CaLaV2O6 [P21] was studied in PBE+U, where its net magnetic moment per formula unit equals 0.43 μB.
Within r2SCAN-L, Fe$_{2}$InSe$_{2}$ [I4/mmm] (remark: another spin order may be lower) is found to have a magnetic moment of 5.69 μB per formula unit.
Within r2SCAN, AlGeP [P3m1] is found to have a net magnetic moment of 0.00 μB per formula unit.
TiCo [Pm-3m] was studied in PBEsol (remark: doubtful), where its total magnetic moment per formula unit equals 0.74 μB.